According to PBE0-1/3, La2Te2S (R-3m) (-1.5% biaxial strain in the (0001) plane) has a calculated VBM–CBM gap of 2.68 eV.
At the DFT (r2SCAN) level, Al3O3N (R-3m) shows an energy above the ground-state hull of 57 meV per atom, an E_coh of 6.21 eV per atom and a calculated density of 3.74 g/cm^3. When Al3O3N (cubic, Fd-3m) is measured, the density is 3.78 g/cm³ (calculated from lattice parameter).
At the r2SCAN+rVV10 level, C10H12S3 (C2/m) shows an electron effective mass along b of 3.6 mₑ, a me* at 19° from a of 14 mₑ and a me* at 19° from the ab-plane normal of 26 mₑ.
At the r2SCAN+rVV10 level, Ca2Sb (I4/mmm) shows a bulk elastic modulus of 39 GPa.
According to r2SCAN+rVV10, Cs2HgAsI6 (Fm-3m) has a modulus of rigidity (G) of 7 GPa and a Young's modulus E of 20 GPa.
At the DFT (r2SCAN) level, DyRhGe2 (Immm) shows a bulk elastic modulus of 124 GPa.
According to DFT (r2SCAN), Ca6Ag16N (Im-3m) has a modulus of rigidity (G) of 28.0 GPa, a Young's modulus E of 74.5 GPa, a Poisson's ratio σ of 0.33, a calculated density of 7.03 g/cm^3, a B of 73.9 GPa and a universal anisotropy of 0.26.
According to hybrid DFT (HSE06), V_Ca in C4H4CaO6 (C2/c) (remark: further charges may be stable) has a trap level Et − Ev (2-/0) of 3.03 eV and a trap depth Ec − Et (2-/0) of 3.28 eV.